Computed values

ScIrPdIn in I-4m2 / PBEsol+DMFT / electronic heat capacity coefficient γ: 3.992 mJ/(mol K²)
Pt₂VMoSe₈ in P2, No. 3 / PBEsol+DMFT / electronic heat capacity coefficient γ: 19.28 mJ/(mol K²)
Al₂ZnTi₃ in P4/mmm, No. 123 / PBEsol+DMFT / electronic heat capacity coefficient γ: 18.162 mJ/(mol K²)
Rh₂TiTa in P4/mmm, No. 123 / PBEsol+DMFT / electronic heat capacity coefficient γ: 11.492 mJ/(mol K²)